At the SCAN level, Cs2ZrF4Br2 (P4/mmm) (+2% [001] uniaxial strain) shows a calculated band gap of 0.00 eV.